First-principles data

With r2SCAN meta-GGA, we obtain for the (0001) surface of Bi (space group P63/mmc) (10.4 Å film) a nearest-neighbor distance averaged over all atoms of 3.121 Å, a slab thickness between the outermost nuclei of 6.497 Å and a shortest interatomic distance d_min of 3.121 Å.
With DFT (PBEsol), we obtain for the CaHgBr₂(112̄0) surface (space group R3̄m, rhombohedral) (14.5-Å-thick slab) a nearest-neighbor distance averaged over all atoms of 2.908 Å, a slab thickness between the outermost nuclei of 12.79 Å and a shortest interatomic distance d_min of 2.721 Å.
Calculations on the Cs₂SeF₄Cl₂(101) surface (space group I4/m, tetragonal) (11.6-Å-thick slab) with DFT (PBEsol) yield a nearest-neighbor distance averaged over all atoms of 2.267 Å, a slab thickness between the outermost nuclei of 8.871 Å and a shortest interatomic distance d_min of 1.894 Å.
Calculations on LaFeIrGa₂ (space group I4̄m2, tetragonal) (with the lattice vectors of LaFeIrSi₂) with r2SCAN meta-GGA yield a nearest-neighbor distance averaged over all atoms of 2.573 Å and a mean distance d_avg of the 4 nearest atoms from the Ga site of 2.428 Å.